First-principles data

## SrCu$_2$Si$_2$ [I4/mmm]
r2SCAN+rVV10 results
unit-cell volume (10 atoms): 170.7 Å³

## Sr2MnPt2 [Immm]
r2SCAN results
unit-cell volume (Z = 2): 239.9 Å³

## WTiV$_2$O$_8$ [Pm]
r2SCAN results
unit cell volume: 125.9 Å³
number of formula units Z: 1
volume per atom: 10.49 Å³

## AlNbO$_4$ [Cmc2$_1$]
MACE-MPA-0 (machine-learned potential) results
unit cell volume (24 atoms): 299.5 Å³

## beta-CuGaO$_2$
MACE-MPA-0 (machine-learned potential) results
unit-cell volume: 198.4 Å³
number of formula units Z: 4
volume per atom: 12.40 Å³

## Al$_3$BPAsSb$_2$ [Amm2]
r2SCAN+D3(BJ) results
unit cell volume (16 atoms): 360.5 Å³

## Y$_5$PtCu$_4$ [P4/mmm]
r2SCAN results
unit cell volume (Z = 1): 208.8 Å³

## Cd3GaN [Pm-3m]
PET-OMAD-S (machine-learned potential) results
volume of the unit cell: 93.61 Å³
number of formula units Z: 1
volume per atom: 18.72 Å³

## L10 NiPt [P4/mmm]
r2SCAN results
unit cell volume (Z = 1): 26.30 Å³

## sapphire (Al$_2$O$_3$)
PBEsol results
cell volume (hexagonal axes, Z = 6): 256.9 Å³

## Y$_{11}$GaW$_{12}$O$_{48}$ [Cm]
r2SCAN+U results
unit cell volume (144 atoms): 1816 Å³
volume per atom: 12.61 Å³

## Al$_2$GeTe$_2$ [P2$_1$/m]
r2SCAN+rVV10 results
unit cell volume (Z = 2): 306.0 Å³

## Rb$_2$AuCuSe$_2$ [C2/m]
r2SCAN+D3(BJ)-ATM results
unit cell volume (12 atoms): 400.1 Å³

## Cs2InAlH6 [Fm-3m]
revTPSS results
cell volume: 662.4 Å³
number of atoms in the cell: 40
volume per atom: 16.56 Å³

## Mg$_2$NiIrO$_6$ [R3]
r2SCAN results
unit-cell volume (hexagonal axes, Z = 3): 303.0 Å³

## NaHg4F5 [Pmn21]
r2SCAN results
cell volume: 344.2 Å³
number of atoms in the cell: 20
volume per atom: 17.21 Å³